First-principles data

Within r2SCAN, rutile-type magnesium hydride (remark: doubtful) is found to have an average linear CTE at 300 K of 4.968 ppm/K, a CTE perpendicular to c at 300 K of 3.768 ppm/K, a linear expansion coefficient α∥c at 300 K of 7.369 ppm/K and a Gruneisen gamma at 300 K of 0.415.